Calculated properties

## Ca2LaH7 in R3m
r2SCANh results
unit-cell volume (hexagonal axes): 380.7 Å³
number of atoms in the cell: 30
volume per atom: 12.69 Å³